With HSE06, we obtain for tetragonal Nb₂Hf₂CN₃ (P4/mmm, tetragonal) a density of states within about 0.4 eV of the Fermi level of 0.353 states/eV per atom.
Calculations on the hexagonal Al₆Sc₂Y(101̄0) surface (P6/mmm, hexagonal) (thickness t = 13.4 Å) with PBEsol yield a density of states within about 0.2 eV of the Fermi level of 0.553 states/eV per atom.
With r2SCAN, we obtain for monoclinic RhFeKS₃ (P2₁/m, monoclinic) a formation energy of -0.85 eV/atom.
With r2SCAN, we obtain for rhombohedral Sb₄Al₄NAs₇ (R3m, rhombohedral) a density of states within about 0.4 eV of the Fermi level of 0.327 states/eV per atom.
With r²SCAN+U, we obtain for orthorhombic FeTlO₃ (Pnma, orthorhombic) a formation energy of -1.26 eV/atom.
With r2SCAN, we obtain for the trigonal Al₂Ga₃Y(101̄0) surface (P3̄m1, trigonal) (thickness t = 15.7 Å) a mean distance to the nearest neighbour of 2.688 Å, a distance between the film's outermost nuclei of 14.51 Å and a shortest distance between two atoms of 2.507 Å.
With AM05, we obtain for AlB2-type MnB2 (P6/mmm) (remark: in its own antiferromagnetic order) a magnetic moment of 0.00 μB/atom. When it is measured, the saturation moment per atom is 0.0833 μB (AlB2 type, bulk magnetic measurements).
With LDA, we obtain for cubic Hg₃SnS₄ (P4̄3m, cubic) ((001) in-plane biaxial strain of +2%) a calculated band gap of 0.25 eV.
With r²SCAN+rVV10, we obtain for tetragonal CuK₅I₄ (I4/mmm, tetragonal) a calculated band gap of 2.20 eV.
With r2SCAN, we obtain for orthorhombic Zn₅Pt₃La₂ (Ibam, orthorhombic) an interband ε2 (3 eV) of 10 and an interband ε2 (5 eV) of 7.3.
With r2SCAN, we obtain for hexagonal Zn₆CuMn₂ (P6/mmm, hexagonal) a states at the Fermi level per eV per atom of its element (Mn 3d) of 0.62, a states at the Fermi level per eV per atom of its element (Cu 3d) of 0.063 and a states at the Fermi level per eV per atom of its element (Zn 3d) of 0.007.
Calculations on O on P's site in SrP3 (C2/m) (site 8j at 0.15 0.25 0.99, in the growth that favours it most) with r²SCAN with HSE06 band edges (remark: further charges may be stable) yield a formation energy with Fermi level at valence band top (charge +1) of 2.41 eV, a formation energy with Fermi level at valence band top (charge 0) of 2.65 eV and a formation energy with Fermi level at valence band top (charge -1) of 2.79 eV.
With r2SCAN, we obtain for monoclinic PdNi₂Y₈ (C2/m, monoclinic) a Curie Weiss temperature of 59 K.
With r²SCAN+rVV10, we obtain for Y2AgSb4 (P-4m2) a field gradient Vzz (Y) of 1.99 ×10²¹ V/m², a field gradient's asymmetry (Y) of 0.57, a field gradient Vzz (Ag) of 1.33 ×10²¹ V/m² and a field gradient's asymmetry (Ag) of 0.00.
With r²SCAN+rVV10 shifted to the HSE06 gap, we obtain for monoclinic C₁₄H₁₂N₂O₃ (Cc, monoclinic) a calculated onset above band gap of 0.00 eV, an onset of direct absorption at 10 per μm of 2.70 eV, a direct absorption at 589 nm of 0.00 per μm and an efficiency of an ideal solar cell 0.5 μm thick by direct absorption of 9.0 %.
Calculations on ZrV3C4 (Pmm2) with PET-OMat-S (machine-learned potential) (remark: doubtful: it relaxed to a cell whose proportions differ from the given one's by over 8%; without LO-TO splitting) yield a highest zone-center phonon of 682 cm-1.